Calculated properties

Crystal & Space group & Method & Result \\
\hline
AlScLa$_2$O$_6$ & R$\bar{3}$ & SCAN & unit cell volume (hexagonal axes) 360.6 Å³; number of formula units Z 3 \\
Sc$_2$GeAt$_2$ & R$\bar{3}$m & rev-vdW-DF2 & conventional cell volume (hexagonal axes, 15 atoms) 441.8 Å³ \\
Hf2TiVO8 & C2/m & r²SCAN & unit-cell volume (24 atoms) 270.6 Å³ \\
Hf$_2$Sc$_2$N$_3$ & R$\bar{3}$m & r²SCAN & unit-cell volume (hexagonal axes, Z = 3) 275.5 Å³; volume per atom 13.12 Å³ \\